{"compound": "tetragonal Fe2PdPt", "space_group": "P4/mmm, no. 123", "method": "r²SCAN", "energy above the convex hull [meV per atom]": 1, "atomisation energy per atom [eV atom⁻¹]": 5.02, "N(EF) [per eV per atom]": 0.61, "band-structure Sommerfeld coefficient γ_band [mJ/(mol K²)]": 5.72, "mass density [g/cm³]": 12.43, "formation energy E_f calculated with spin–orbit coupling (SOC) [eV atom⁻¹]": -0.231}
{"compound": "Co2Pt4AuNi", "space_group": "P4mm", "method": "PBEsol+DMFT", "γ [mJ/(mol K²)]": 111.28}
{"compound": "triclinic LiCrMo2O8", "space_group": "P-1, no. 2", "method": "r2SCAN+U", "lattice vibrational entropy at 50 K [J/(mol K)]": 17, "lattice vibrational entropy at 100 K [J/(mol K)]": 59, "lattice vibrational entropy at 200 K [J/(mol K)]": 152, "lattice vibrational entropy at 298 K [J/(mol K)]": 232, "lattice vibrational entropy at 600 K [J/(mol K)]": 404, "lattice vibrational entropy at 1000 K [J/(mol K)]": 547}
{"compound": "tetragonal Hf2Pd9Te", "space_group": "P4/mmm, no. 123", "method": "r²SCAN", "energy above the convex hull [meV per atom]": 26, "atomisation energy per atom [eV atom⁻¹]": 4.99, "N(EF) [per eV per atom]": 0.47, "band-structure Sommerfeld coefficient γ_band [mJ/(mol K²)]": 13.3, "mass density [g/cm³]": 12.33, "formation energy E_f calculated with spin–orbit coupling (SOC) [eV atom⁻¹]": -0.660}
{"compound": "cubic NbCoNiAl", "space_group": "F-43m, no. 216", "system": "+1% [111] uniaxial strain", "method": "PBEsol+DMFT", "γ [mJ/(mol K²)]": 18.156}
{"compound": "tetragonal FeCoRhPt", "space_group": "I-4m2, no. 119", "method": "r²SCAN", "energy above the convex hull [meV per atom]": 32, "atomisation energy per atom [eV atom⁻¹]": 5.31, "N(EF) [per eV per atom]": 0.58, "band-structure Sommerfeld coefficient γ_band [mJ/(mol K²)]": 5.44, "mass density [g/cm³]": 12.84, "formation energy E_f calculated with spin–orbit coupling (SOC) [eV atom⁻¹]": -0.175}
{"compound": "orthorhombic La5Sn", "space_group": "Cmmm, no. 65", "method": "r²SCAN", "energy above the convex hull [meV per atom]": 44, "atomisation energy per atom [eV atom⁻¹]": 4.15, "N(EF) [per eV per atom]": 1.22, "band-structure Sommerfeld coefficient γ_band [mJ/(mol K²)]": 17.22, "mass density [g/cm³]": 6.60, "formation energy E_f calculated with spin–orbit coupling (SOC) [eV atom⁻¹]": -0.326}
{"compound": "rhombohedral Sc8GeP3Te4", "space_group": "R-3m, no. 166", "method": "r²SCAN", "energy above the convex hull [meV per atom]": 31, "atomisation energy per atom [eV atom⁻¹]": 4.94, "N(EF) [per eV per atom]": 0.40, "band-structure Sommerfeld coefficient γ_band [mJ/(mol K²)]": 15.2, "mass density [g/cm³]": 4.83, "formation energy E_f calculated with spin–orbit coupling (SOC) [eV atom⁻¹]": -1.477}
{"compound": "tetragonal NbPd6Ag", "space_group": "P4/mmm, no. 123", "method": "r²SCAN", "energy above the convex hull [meV per atom]": 0.0, "atomisation energy per atom [eV atom⁻¹]": 4.54, "N(EF) [per eV per atom]": 0.62, "band-structure Sommerfeld coefficient γ_band [mJ/(mol K²)]": 11.60, "mass density [g/cm³]": 11.33}
{"compound": "monoclinic La4Pd5Pt2", "space_group": "P2/m, no. 10", "method": "r²SCAN", "energy above the convex hull [meV per atom]": 30, "atomisation energy per atom [eV atom⁻¹]": 5.29, "N(EF) [per eV per atom]": 0.52, "band-structure Sommerfeld coefficient γ_band [mJ/(mol K²)]": 13.4, "mass density [g/cm³]": 9.90, "formation energy E_f calculated with spin–orbit coupling (SOC) [eV atom⁻¹]": -0.950}
{"compound": "hexagonal Hf3Nb2Ge3", "space_group": "P63/mcm, no. 193", "method": "r²SCAN", "energy above the convex hull [meV per atom]": 0.0, "atomisation energy per atom [eV atom⁻¹]": 6.18, "N(EF) [per eV per atom]": 0.54, "band-structure Sommerfeld coefficient γ_band [mJ/(mol K²)]": 10.24, "mass density [g/cm³]": 10.76, "formation energy E_f calculated with spin–orbit coupling (SOC) [eV atom⁻¹]": -0.731}
{"compound": "tetragonal YZn4Ga3", "space_group": "P4/mmm, no. 123", "method": "r²SCAN", "energy above the convex hull [meV per atom]": 21, "atomisation energy per atom [eV atom⁻¹]": 2.63, "N(EF) [per eV per atom]": 0.20, "band-structure Sommerfeld coefficient γ_band [mJ/(mol K²)]": 3.84, "mass density [g/cm³]": 6.60}
{"compound": "Ti2CrIr2NiGa2", "space_group": "P-4m2", "method": "PBEsol+DMFT", "γ [mJ/(mol K²)]": 28.288}
{"compound": "Co4Pt5Zn", "space_group": "P4/mmm", "method": "PBEsol+DMFT", "γ [mJ/(mol K²)]": 177.9}
{"compound": "tetragonal La2EuS4", "space_group": "I-42d, no. 122", "method": "r²SCAN", "lattice vibrational entropy at 50 K [J/(mol K)]": 25.9, "lattice vibrational entropy at 100 K [J/(mol K)]": 82.6, "lattice vibrational entropy at 200 K [J/(mol K)]": 175.7, "lattice vibrational entropy at 298 K [J/(mol K)]": 239.4, "lattice vibrational entropy at 600 K [J/(mol K)]": 357.7, "lattice vibrational entropy at 1000 K [J/(mol K)]": 445.9}
{"compound": "orthorhombic ordered Cd0.25Mg0.75O", "space_group": "Cmmm, no. 65", "method": "PET-OMAD-S (machine-learned potential)", "lowest Γ-point phonon frequency excluding acoustic modes (imaginary reported as negative) [cm^-1]": 146.7, "average linear thermal expansion coefficient at 300 K [ppm/K]": 11.64, "overall Grueneisen parameter (T = 300 K)": 1.650, "constant-pressure heat capacity at 300 K [J/(mol K)]": 40.96, "standard entropy at 298.15 K [J/(mol K)]": 36.86}
{"compound": "FeCo5", "space_group": "P-1", "method": "r²SCAN", "energy above the convex hull [meV per atom]": 17, "atomisation energy per atom [eV atom⁻¹]": 4.77, "N(EF) [per eV per atom]": 0.81, "band-structure Sommerfeld coefficient γ_band [mJ/(mol K²)]": 11.46, "mass density [g/cm³]": 8.73}
{"compound": "trigonal BaNiTeO6", "space_group": "P312, no. 149", "method": "r2SCAN+U", "molar heat capacity at constant volume at 50 K [J/(mol K)]": 28.8, "molar heat capacity at constant volume at 100 K [J/(mol K)]": 64.8, "molar heat capacity at constant volume at 200 K [J/(mol K)]": 125.1, "molar heat capacity at constant volume at 298 K [J/(mol K)]": 163.8, "molar heat capacity at constant volume at 600 K [J/(mol K)]": 205.2, "molar heat capacity at constant volume at 1000 K [J/(mol K)]": 216.9}
{"compound": "tetragonal LaAu3Al4", "space_group": "P4/mmm, no. 123", "system": "temperature: melting, phases: both", "method": "ab initio molecular dynamics (r2SCAN, at a learned potential's melting point)", "enthalpy of fusion from ab initio molecular dynamics [kJ/mol]": 193.6, "volume expansion on melting ΔV/Vs [%]": 3.2, "melt density from ab initio molecular dynamics at the calculated melting temperature [g/cm³]": 8.06, "liquid-phase Fermi-level DOS from first-principles molecular dynamics at the computed melting point [per eV and atom]": 0.42, "volume per atom of the crystalline phase at the predicted melting temperature (DFT-MD) [Å³/atom]": 20.90}
{"compound": "orthorhombic ordered Si0.5Sn0.5", "space_group": "Pnnm, no. 58", "method": "GGA-PBEsol", "lowest Γ-point phonon frequency excluding acoustic modes (imaginary reported as negative) [cm^-1]": 44.93, "average linear thermal expansion coefficient at 300 K [ppm/K]": 4.080, "overall Grueneisen parameter (T = 300 K)": 0.546, "constant-pressure heat capacity at 300 K [J/(mol K)]": 22.36, "standard entropy at 298.15 K [J/(mol K)]": 31.51}
{"compound": "tetragonal ZrCo2P2 (100) surface", "space_group": "I4/mmm, no. 139", "system": "3.7 Å thin film", "method": "PBEsol+DMFT", "γ [mJ/(mol K²)]": 11.120}
{"compound": "orthorhombic Ba3Ca4Au4", "space_group": "Immm, no. 71", "method": "r²SCAN", "energy above the convex hull [meV per atom]": 38, "atomisation energy per atom [eV atom⁻¹]": 3.18, "N(EF) [per eV per atom]": 0.79, "band-structure Sommerfeld coefficient γ_band [mJ/(mol K²)]": 20.5, "mass density [g/cm³]": 6.20, "formation energy E_f calculated with spin–orbit coupling (SOC) [eV atom⁻¹]": -0.629}
{"compound": "orthorhombic ordered Au7Sb0.5As0.5", "space_group": "Amm2, no. 38", "method": "r²SCAN", "energy above the convex hull [meV per atom]": 99, "atomisation energy per atom [eV atom⁻¹]": 3.24, "N(EF) [per eV per atom]": 0.26, "band-structure Sommerfeld coefficient γ_band [mJ/(mol K²)]": 4.96, "mass density [g/cm³]": 16.91, "formation energy E_f calculated with spin–orbit coupling (SOC) [eV atom⁻¹]": 0.095}
{"compound": "rhombohedral Sc4PdInGa2", "space_group": "R-3m, no. 166", "method": "r²SCAN", "energy above the convex hull [meV per atom]": 68, "atomisation energy per atom [eV atom⁻¹]": 4.19, "N(EF) [per eV per atom]": 0.48, "band-structure Sommerfeld coefficient γ_band [mJ/(mol K²)]": 9.04, "mass density [g/cm³]": 5.76}
{"compound": "monoclinic Ba2Pd(AsO4)2", "space_group": "C2/m, no. 12", "method": "r²SCAN", "lattice vibrational entropy at 50 K [J/(mol K)]": 35, "lattice vibrational entropy at 100 K [J/(mol K)]": 103, "lattice vibrational entropy at 200 K [J/(mol K)]": 220, "lattice vibrational entropy at 298 K [J/(mol K)]": 311, "lattice vibrational entropy at 600 K [J/(mol K)]": 503, "lattice vibrational entropy at 1000 K [J/(mol K)]": 660}
{"compound": "Y3ScAs4", "space_group": "Cmmm", "method": "r²SCAN", "energy above the convex hull [meV per atom]": 20, "atomisation energy per atom [eV atom⁻¹]": 5.22, "N(EF) [per eV per atom]": 0.08, "band-structure Sommerfeld coefficient γ_band [mJ/(mol K²)]": 1.52, "mass density [g/cm³]": 5.36}
{"compound": "PbVO3Cl", "space_group": "Pnma", "method": "r2SCAN+rVV10", "molar heat capacity at constant volume at 50 K [J/(mol K)]": 34.8, "molar heat capacity at constant volume at 100 K [J/(mol K)]": 66.6, "molar heat capacity at constant volume at 200 K [J/(mol K)]": 101.4, "molar heat capacity at constant volume at 298 K [J/(mol K)]": 118.8, "molar heat capacity at constant volume at 600 K [J/(mol K)]": 139.2, "molar heat capacity at constant volume at 1000 K [J/(mol K)]": 145.8}
{"compound": "rhombohedral CsClO3", "space_group": "R3m, no. 160", "method": "r²SCAN", "molar heat capacity at constant volume at 50 K [J/(mol K)]": 45.0, "molar heat capacity at constant volume at 100 K [J/(mol K)]": 66.0, "molar heat capacity at constant volume at 200 K [J/(mol K)]": 82.0, "molar heat capacity at constant volume at 298 K [J/(mol K)]": 94.0, "molar heat capacity at constant volume at 600 K [J/(mol K)]": 112.5, "molar heat capacity at constant volume at 1000 K [J/(mol K)]": 120.0}
{"compound": "VTe2", "space_group": "C2/m", "method": "r2SCAN+DMFT at 600 K with a fixed double counting", "percentage of magnetic-ion-derived states at the poorer edge of the DMFT gap Eg, reported as 0 if Eg is zero or set by a wide band [%]": 0.00, "electronic heat capacity coefficient by DMFT [mJ/(mol K²)]": 19.8}
{"compound": "trigonal Co2In3", "space_group": "P-3m1, no. 164", "method": "PBEsol+DMFT", "γ [mJ/(mol K²)]": 24.100}
{"compound": "hexagonal CaMg5", "space_group": "P6/mmm, no. 191", "method": "r²SCAN", "energy above the convex hull [meV per atom]": 45, "atomisation energy per atom [eV atom⁻¹]": 1.79, "N(EF) [per eV per atom]": 0.52, "band-structure Sommerfeld coefficient γ_band [mJ/(mol K²)]": 7.38, "mass density [g/cm³]": 1.68}
{"compound": "monoclinic Zr3PdGa3", "space_group": "C2/m, no. 12", "method": "r²SCAN", "energy above the convex hull [meV per atom]": 33, "atomisation energy per atom [eV atom⁻¹]": 4.97, "N(EF) [per eV per atom]": 0.56, "band-structure Sommerfeld coefficient γ_band [mJ/(mol K²)]": 9.17, "mass density [g/cm³]": 7.54}